Simulation summary

| Crystal | Symmetry | Case | Theory | Result |
|---|---|---|---|---|
| BaHg(SeO3)2 | R-3 | - | r2SCAN shifted to the HSE06 gap | threshold energy for direct absorption of 1 per micrometer 4.20 eV; calculated energy difference ΔE (absorption onset minus band gap) 0.33 eV; threshold energy for direct absorption of 10 per micrometer 4.95 eV; direct contribution to the absorption coefficient at 589 nm 0.00 per μm; maximum theoretical PV efficiency for a 0.5-micrometer-thick absorber (direct absorption only) 0.0 % |
| rhombohedral ScWN<sub>3</sub> | No. 161 | - | r2SCAN | density ρ 7.78 g cm⁻³; cohesive energy E<sub>c</sub> 6.38 eV/atom |
| defect chalcopyrite ZnIn<sub>2</sub>Te<sub>4</sub> | - | - | r2SCAN shifted to the HSE06 gap with spin–orbit coupling | zero-frequency electronic refractive index 2.95; electronic part of the relative permittivity (ε<sub>el</sub>) 8.70; RI at 589 nm 3.50; zero-frequency electronic birefringence Δn(0) 0.057; birefringence at a wavelength of 589 nm 0.089; threshold energy for direct absorption of 1 per micrometer 1.46 eV |
| HoBi2O4Br | P4/mmm | electrons | r2SCAN with spin–orbit coupling | S (900 K, doping 1e+18 cm⁻³) -487 uV/K; S (900 K, doping 1e+19 cm⁻³) -292 uV/K; S (900 K, doping 1e+20 cm⁻³) -122 uV/K |